GeSb2Se4 (R3m) was studied in r2SCAN+SOC (remark: The undoped crystal's own electrons and holes change the coefficient by 10 μV/K or more up to 10¹⁹ per cm³ at 300 K, up to 10²⁰ at 600 K and up to 10²⁰ at 900 K, and the second set's often at heavier doping and lower temperature too. Those values, of which some even have their sign reversed, hang on the gap, and on giving electrons and holes the same relaxation time. r2SCAN usually makes a gap too narrow. HSE06 gives these bands a gap of 0.08 eV), where its thermoelectric power of the undoped crystal at 300 K equals 35 uV/K, its thermoelectric power of the undoped crystal at 600 K equals 30 uV/K and its thermoelectric power of the undoped crystal at 900 K equals -4 uV/K.